* Heusler LiPd2Ge in Fm-3m: r²SCAN cohesive energy 3.99 eV per atom
* phenakite-type Li2MoO4: r²SCAN+rVV10 cohesive energy 5.28 eV per atom
* zircon-type AsO4Y in I4_1/amd, #141: r²SCAN+rVV10 cohesive energy 5.81 eV per atom
* Al14Ca12O33 in I-4, #82: r²SCAN cohesive energy 6.16 eV per atom
* Eu3Fe5O12 in Ia-3d: r²SCAN cohesive energy 5.50 eV per atom